1. monoclinic ordered Ba₀.₅Ca₀.₅I₂ (No. 10): r2SCAN+rVV10 nearest-neighbour bond length d(Ca–I) 3.15 angstrom, nearest-neighbour bond length d(Ba–I) 3.42 angstrom